Computed values

* tetragonal Mg2O4Ti (P4122): r²SCAN % change in a per 1% change in cell volume 0.33, percentage lattice strain Δc/c at 1% volume dilatation 0.34
* MoSi2-type PdTi2 (I4/mmm): r²SCAN % change in a per 1% change in cell volume 0.28, percentage lattice strain Δc/c at 1% volume dilatation 0.45
* LiO6Si2Ti pyroxene: r2SCAN+U % change in a per 1% change in cell volume 0.44, per cent change in b-axis length for a unit-cell volume change of 1 per cent 0.34, percentage lattice strain Δc/c at 1% volume dilatation 0.31
* tetragonal GeO8Zr3 (I-42m): r²SCAN % change in a per 1% change in cell volume 0.28, percentage lattice strain Δc/c at 1% volume dilatation 0.45
* MgAlCrO4 (Imma): r2SCAN+U % change in a per 1% change in cell volume 0.36, per cent change in b-axis length for a unit-cell volume change of 1 per cent 0.37, percentage lattice strain Δc/c at 1% volume dilatation 0.27
* post-perovskite CaO3Sn: r²SCAN % change in a per 1% change in cell volume 0.30, per cent change in b-axis length for a unit-cell volume change of 1 per cent 0.42, percentage lattice strain Δc/c at 1% volume dilatation 0.28
* orthorhombic Mn3O10Sr4 (Cmce): r2SCAN+U % change in a per 1% change in cell volume 0.31, per cent change in b-axis length for a unit-cell volume change of 1 per cent 0.24, percentage lattice strain Δc/c at 1% volume dilatation 0.46
* monoclinic As2NaO7Sc (C2): r²SCAN % change in a per 1% change in cell volume 0.35, per cent change in b-axis length for a unit-cell volume change of 1 per cent 0.41, percentage lattice strain Δc/c at 1% volume dilatation 0.26
* rhombohedral BiLa6O12 (R-3): r²SCAN (remark: In frozen waves, with the same functional and other k-points, the mode nearest to the one at 80 cm⁻¹ lies at 90, so that frequency is doubtful) % change in a per 1% change in cell volume 0.34, percentage lattice strain Δc/c at 1% volume dilatation 0.33
* Ag(AsF6)F (Pnma): r²SCAN % change in a per 1% change in cell volume 0.27, per cent change in b-axis length for a unit-cell volume change of 1 per cent 0.32, percentage lattice strain Δc/c at 1% volume dilatation 0.41
* monoclinic BCPr2 (C2/m): r2SCAN+rVV10 (remark: In frozen waves, with the same functional and other k-points, the mode nearest to the one at 300 cm⁻¹ lies at 313, so that frequency is doubtful) % change in a per 1% change in cell volume 0.59, per cent change in b-axis length for a unit-cell volume change of 1 per cent 0.27, percentage lattice strain Δc/c at 1% volume dilatation 0.30
* hexagonal Cl3CoRb (P63/mmc): r2SCAN+U+rVV10 % change in a per 1% change in cell volume 0.37, percentage lattice strain Δc/c at 1% volume dilatation 0.27
* orthorhombic CdK2O2 (Pbcn): r²SCAN % change in a per 1% change in cell volume 0.46, per cent change in b-axis length for a unit-cell volume change of 1 per cent 0.36, percentage lattice strain Δc/c at 1% volume dilatation 0.19
* ε1-Cu3Ge (Pmmn): r²SCAN % change in a per 1% change in cell volume 0.29, per cent change in b-axis length for a unit-cell volume change of 1 per cent 0.36, percentage lattice strain Δc/c at 1% volume dilatation 0.35
* monoclinic Ca2N8Si5 (Cc): r²SCAN % change in a per 1% change in cell volume 0.28, per cent change in b-axis length for a unit-cell volume change of 1 per cent 0.30, percentage lattice strain Δc/c at 1% volume dilatation 0.37